Computed values

- scandium magnesium oxide (Sc3MgO) [No. 221]: phonons alone in PBEsol, at 300 K electron mean free path λ (300 K) 9.3 nm